{"formula": "Cu3CdTi4O12", "sg": "Im-3", "xc": "r²SCAN", "m_spin(Cu) [μB]": 0.64}
{"formula": "KEr4Ge4", "sg": "Pnma", "case": "(011) surface", "xc": "r²SCAN", "specific surface energy [J/m²]": 0.66}
{"formula": "CuZn2MnS4", "sg": "I-42m", "xc": "r²SCAN", "real part of the dielectric function at 633 nm": 4.0, "imaginary part of the dielectric constant at a wavelength of 633 nm": 0.61}
{"formula": "Zr2Co2Ag", "sg": "Immm", "xc": "PBEsol", "remark": "without LO-TO splitting", "highest phonon wavenumber at q = 0 (without LO–TO splitting) [cm^-1]": 280}